Calculated properties

Q: What does r²SCAN give for TlCuHfS3 (space group Cmcm)?
A: The ion-clamped dielectric constant is 8.73, the lowest optical phonon frequency at Γ is 29 cm⁻¹ and the maximum phonon frequency ω_max at Γ (with NAC) is 347 cm⁻¹.

Task: estimate the GGA-PBEsol result for 3C-SiC (uniaxial strain ε = -2% along [110]).
Answer: lowest zone-center optical phonon frequency (negative if imaginary) 789.0 cm⁻¹

Q: What does HSE06@PBE give for LiBGeO4 (space group I-4) ((001)-plane biaxial strain: +1.6%, cell clamped out of plane)?
A: The computed electronic band gap is 6.55 eV.

Q: What does LDA give for neutral v_Se (site 4 of 7) in GeIn3SbSe7 (space group P3m1) (relative to the pure elements, supercell of 36 atoms) (remark: doubtful: it includes the strain energy of another functional's geometry)?
A: The defect formation energy is 1.69 eV.

Task: estimate the GGA-PBE result for C15 SrRh2.
Answer: volume 19.4 Å^3/atom

In the lab, RbCaF3 (Pm-3m) shows a density of 3.429 g/cm³ (cubic perovskite, 298 K, X-ray density).
Q: What does r²SCAN+rVV10 give for RbCaF3 (space group Pm-3m)?
A: The volumetric mass density is 3.50 g cm⁻³, the formation energy ΔEcp relative to the most competing phases is -7 meV atom⁻¹ and the cohesive energy is 4.90 eV/atom.

In the lab, Ba (Im-3m) shows a density of 3.65 g/cm³ (293 K).
Q: What does GGA-PBEsol give for body-centered cubic Ba?
A: The volumetric mass density is 3.922 g cm⁻³ and the average nearest-neighbor distance around Ba (CN = 8) is 4.227 Å.

Task: estimate the GGA-PBEsol result for cubic Laves phase LuAl2.
Answer: B0 89 GPa